r2SCAN meta-GGA gives Pb2VO2(SeO3)2Cl (space group P21) a cohesive energy E_coh of 4.26 eV/atom.

r2SCAN meta-GGA gives La3Se4 (space group I-43d) a cohesive energy E_coh of 5.44 eV/atom.